First-principles data

| Crystal | Space group | Functional | Remark | Formation energy [eV/atom] |
|---|---|---|---|---|
| Y₂SbTe | Fd3̄m | SCAN+rVV10 | doubtful: it includes the strain energy of another functional's geometry | -1.4 |
| Tl₃AsSe₃ | R3m | SCAN | - | -0.3 |